{"formula": "Na2MgGeTe4", "sg": "I-42m", "xc": "r²SCAN+rVV10", "net magnetization [μB per atom]": 0.00}
{"formula": "Zr5Sn3Se", "sg": "P63/mcm", "xc": "DFT (r2SCAN)", "percentage lattice strain Δa/a at 1% volume dilatation": 0.30, "percentage lattice strain Δc/c at 1% volume dilatation": 0.41}
{"formula": "PtGeS2Se", "sg": "C2/m", "case": "neutral antisite sulfur on the germanium sublattice (S_Ge), 30-atom cell, from the pure elements", "xc": "PET-OMat-S (machine-learned potential)", "remark": "doubtful: it includes the strain energy of another functional's geometry", "ΔEf [eV]": 2.73}
{"formula": "Ti4Pt3Cu4", "sg": "Immm", "xc": "DFT (r2SCAN)", "resistivity × MFP, worst axis [×10⁻¹⁶ Ω m²]": 161}
{"formula": "Hg2V2O7", "sg": "Pnma", "xc": "DFT (r2SCAN)", "calculated smallest direct gap including spin–orbit coupling (SOC) [eV]": 1.83}
{"formula": "HgCd2O2Cl2", "sg": "C2/m", "xc": "DFT (r2SCAN)", "calculated bandgap energy [eV]": 1.84}
{"formula": "ScBe4C2N", "sg": "P21/m", "xc": "DFT (r2SCAN)", "enthalpy of formation [eV per atom]": -0.71}
{"formula": "TlAgSe2", "sg": "P-31m", "lab value": "TlAgSe2 (phase not stated): band gap 0.72 eV", "xc": "HSE06+D3", "calculated bandgap energy [eV]": 0.00}
{"formula": "NaPrP2S6", "sg": "P21/c", "xc": "DFT (r2SCAN)", "bulk modulus divided by modulus of rigidity": 2.11, "vl [km/s]": 3.98, "transverse speed of sound [km/s]": 2.15, "average acoustic velocity [km/s]": 2.39, "TD [K]": 251, "minimal lattice thermal conductivity (k_min) [W m-1 K-1]": 0.57}
{"formula": "Ra2AcBiO6", "sg": "R-3", "xc": "DFT (r2SCAN)", "hole effective mass mh* in the (001) plane [m₀]": 1.4, "m*h,∥c [m₀]": 1.4}
{"formula": "beta-ZrNiH", "sg": "Cmcm", "xc": "DFT (r2SCAN)", "dNN(Zr–H) [Å]": 2.14, "dNN(Ni–H) [Å]": 2.39}
{"formula": "ordered Hg0.6Zn0.4S0.8Te0.2", "sg": "R3m", "xc": "DFT (PBEsol)", "lowest zone-center optical phonon frequency (negative if imaginary) [cm^-1]": 20.67}
{"formula": "CsOsO4", "sg": "I41/a", "xc": "hybrid DFT (HSE06)", "maximum absolute local magnetic moment on Os (atomic-sphere integration) [μ_B]": 0.32}
{"formula": "LaPd4Al", "sg": "Cmmm", "case": "scandium at the lanthanum position (Sc_La), 1 in 6", "xc": "PET-OMAD-S (machine-learned potential)", "substitutional energy [eV]": 0.52}
{"formula": "Sr4OF6", "sg": "P42/nmc", "xc": "DFT (r2SCAN)", "volume per atom [Å3/atom]": 17.6}
{"formula": "Sr2PdCu6Si", "sg": "R-3m", "xc": "DFT (r2SCAN)", "real relative permittivity (n² − k²) at 633 nm": -8.0, "optical dielectric constant (imaginary part, 633 nm)": 15}